{"formula": "monoclinic Zn₃Pt₆CoNi₂", "sg": "C2/m", "xc": "PBEsol+DMFT", "coefficient of the T-linear term in the electronic heat capacity [mJ/(mol K²)]": 118.09}
{"formula": "orthorhombic LaMg₁₄Ni", "sg": "Amm2", "xc": "r2SCAN", "convex hull distance ΔE_hull [meV per atom]": 118, "cohesive energy per atom [eV/atom]": 1.99, "density of states at the Fermi level [per eV per atom]": 0.45, "unrenormalised electronic heat capacity coefficient [mJ/(mol K²)]": 17.0, "density [g/cm^3]": 2.43}
{"formula": "Y2Pt2Ge", "sg": "C2/c", "xc": "r2SCAN", "convex hull distance ΔE_hull [meV per atom]": 98, "cohesive energy per atom [eV/atom]": 5.88, "density of states at the Fermi level [per eV per atom]": 0.53, "unrenormalised electronic heat capacity coefficient [mJ/(mol K²)]": 6.25, "density [g/cm^3]": 10.48, "spin-orbit-corrected formation energy per atom [eV/atom]": -1.165}
{"formula": "half-Heusler MgAgAs", "xc": "r2SCAN", "convex hull distance ΔE_hull [meV per atom]": 57, "cohesive energy per atom [eV/atom]": 2.87, "density of states at the Fermi level [per eV per atom]": 0.002, "unrenormalised electronic heat capacity coefficient [mJ/(mol K²)]": 0.012, "density [g/cm^3]": 5.54}
{"formula": "BaCaP4O12", "sg": "P21/c", "xc": "r2SCAN", "Cv(50 K) [J/(mol K)]": 58, "Cv(100 K) [J/(mol K)]": 128, "Cv(200 K) [J/(mol K)]": 227, "Cv(298 K) [J/(mol K)]": 288, "Cv(600 K) [J/(mol K)]": 382, "Cv(1000 K) [J/(mol K)]": 421}
{"formula": "PuZrF6", "sg": "Fm-3m", "xc": "r2SCAN", "convex hull distance ΔE_hull [meV per atom]": 163, "cohesive energy per atom [eV/atom]": 5.61, "density of states at the Fermi level [per eV per atom]": 0.26, "unrenormalised electronic heat capacity coefficient [mJ/(mol K²)]": 4.96, "density [g/cm^3]": 4.22, "spin-orbit-corrected formation energy per atom [eV/atom]": -3.791}
{"formula": "tetragonal SrMnAsF", "sg": "P4/nmm", "xc": "r2SCAN", "50 K vibrational entropy [J/(mol K)]": 11.6, "100 K vibrational entropy [J/(mol K)]": 41.2, "200 K vibrational entropy [J/(mol K)]": 92.8, "298 K vibrational entropy [J/(mol K)]": 128.8, "600 K vibrational entropy [J/(mol K)]": 196.0, "1000 K vibrational entropy [J/(mol K)]": 246.4}
{"formula": "cubic Ag₂TiIn", "sg": "Fm3̄m", "xc": "r2SCAN", "convex hull distance ΔE_hull [meV per atom]": 109, "cohesive energy per atom [eV/atom]": 3.23, "density of states at the Fermi level [per eV per atom]": 0.39, "unrenormalised electronic heat capacity coefficient [mJ/(mol K²)]": 3.68, "density [g/cm^3]": 8.68}
{"formula": "monoclinic HfF₄", "sg": "P2₁/c", "xc": "r2SCAN", "50 K vibrational entropy [J/(mol K)]": 6.0, "100 K vibrational entropy [J/(mol K)]": 25.0, "200 K vibrational entropy [J/(mol K)]": 69.5, "298 K vibrational entropy [J/(mol K)]": 107.0, "600 K vibrational entropy [J/(mol K)]": 185.5, "1000 K vibrational entropy [J/(mol K)]": 247.0, "measured": "HfF4 (monoclinic, C2/c): standard entropy = 27 cal/(mol K) (298 K)"}
{"formula": "tetragonal CaMnAgP", "sg": "P4/nmm", "xc": "r2SCAN", "convex hull distance ΔE_hull [meV per atom]": 82, "cohesive energy per atom [eV/atom]": 3.55, "density of states at the Fermi level [per eV per atom]": 0.57, "unrenormalised electronic heat capacity coefficient [mJ/(mol K²)]": 5.40, "density [g/cm^3]": 4.85}
{"formula": "SrNiF6", "sg": "R-3", "xc": "r²SCAN, harmonic", "upper edge divided by lower edge of the lowest-frequency gap in the r2SCAN phonon spectrum (set to 1 without a gap)": 1.08, "zero-point energy (r2SCAN) [meV per atom]": 58.5, "vib. entropy (298 K, r2SCAN) [J/(mol K)]": 183.2}
{"formula": "otavite (CdCO3)", "sg": "R-3c", "case": "at 6 GPa", "xc": "PBEsol", "minimum optical phonon frequency ω_min at the Γ point (imaginary modes negative) [cm-1]": 58.17, "mean coefficient of linear thermal expansion at T = 300 K [×10⁻⁶ K⁻¹]": 5.349, "Grüneisen parameter at 300 K": 0.778, "isobaric heat capacity Cp at T = 300 K [J/(mol K)]": 80.15, "entropy at 298.15 K [J/(mol K)]": 94.15, "measured": "CdCO3 (R-3c) at ambient pressure: heat capacity = 82.4 J/(mol K) (298 K), standard entropy = 105 J/(mol K) (298 K); CdCO3 (otavite, R-3c) at ambient pressure: linear thermal expansion coefficient = -5.6 10⁻⁶/K (along a, 293 to 593 K)"}